Simulation summary

crystal	symmetry	theory	share of polar phonons in the pure crystal's scattering of holes at 900 K [%]	ratio of the best axis's peak power factor with holes at 900 K by AMSET to the worst axis's at that doping	peak power factor with holes at 900 K by AMSET along the best axis [μW/(cm K²)]	conductivity with 10¹⁹ holes per cm³ at 900 K by AMSET [S/cm]	mobility with 10¹⁹ holes per cm³ at 900 K by AMSET [cm²/(V s)]
Al2CS	I-42d	AMSET without the carriers' screening of phonons (r2SCAN's bands fitted to HSE06's, with spin-orbit coupling)	90	1.1	29.2	9	5